formula	symmetry	system	method	remark	result
cubic Nb2F5 (niobium fluoride)	Im-3m	neutral Vac(Nb), supercell of 42 atoms	AM05	doubtful: the average over energy may be far from the value at the Fermi level itself, and can even change the other way	density of states within about 0.4 eV of the Fermi level 0.264 states/eV per atom
CrB-type scandium monosilicide	-	Ta(Sc), on 1 of 14 sublattice sites	DFT (r2SCAN)	-	density of states within about 0.4 eV of the Fermi level 0.474 states/eV per atom
Y2PtSi	Amm2	-	DFT-PBEsol	-	density of states within about 0.4 eV of the Fermi level 0.659 states/eV per atom
Ba5TaN4F2	Cm	P substituting for N (4-fold site), 1 in 12	r²SCAN+rVV10+SOC	-	density of states within about 0.4 eV of the Fermi level 0.239 states/eV per atom
trigonal GeSi5C5Sn	P3m1	under 10 GPa	DFT (r2SCAN)	-	density of states within about 0.4 eV of the Fermi level 0.103 states/eV per atom
γ-titanium aluminide	P4/mmm	Ag(Ti), on 1 of 16 sublattice sites	WC	-	density of states within about 0.4 eV of the Fermi level 0.881 states/eV per atom
Ca3Ni8Ga	R3m	at 5 GPa	SOGGA	-	density of states within about 0.4 eV of the Fermi level 0.764 states/eV per atom
hexagonal Au2InSn3 intermetallic	P-6m2	Sb(Sn) (site 4 of 4), on 1 of 18 sublattice sites	hybrid DFT (HSE06)	-	density of states within about 0.4 eV of the Fermi level 0.390 states/eV per atom
monoclinic ZrNbSe2Te2	C2/m	-	r²SCAN+D3(BJ)	-	density of states within about 0.4 eV of the Fermi level 0.400 states/eV per atom
tetragonal ordered Sc4ZrZn0.5Hg0.5	I4/mmm	uniaxial ε_[110] = +2%, ε⊥ = 0	DFT-PBEsol	-	density of states within about 0.4 eV of the Fermi level 1.375 states/eV per atom; energy relative to the unstrained cell 3.068 meV/atom; uniaxial stress, positive in tension 2.112 GPa
orthorhombic CaCu2O3 (calcium copper oxide)	Pmmn	-	r²SCAN+D3(BJ)+SOC	-	density of states within about 0.4 eV of the Fermi level 0.274 states/eV per atom
cubic HfFe4Ni intermetallic	F-43m	-	DFT (r2SCAN)	-	density of states within about 0.4 eV of the Fermi level 0.774 states/eV per atom; spin polarisation near the Fermi level -56.37 %; shear modulus (Hill average) 80.12 GPa; Young's modulus (Hill average) 206.2 GPa; elastic constant C11 246.7 GPa; elastic constant C12 118.8 GPa